Calculated properties

We ran PET-OMat-S+D3(BJ) (machine-learned potential) on ordered Cd₀.₂₅Hg₀.₇₅S (I4̄2m, No. 121) and found that its unit cell volume is 412.0 Å³ and its number of atoms in the cell is 16.
We ran MS2 on Zn2MoO4(SeO3) (P21) and found that its cell volume V (22 atoms) is 306.0 Å³.